Simulation summary

We ran r2SCAN with HSE06 band edges on Al substituting for Zn (AlZn) in BeZnSi2P4 [I-4] (in the growth environment that most promotes this defect) and found that its formation energy with the Fermi level at midgap is -0.07 eV. We ran r2SCAN on Ra2YbSnO6 [Fm-3m] and found that its magnetic moment is 0.0 μB per atom.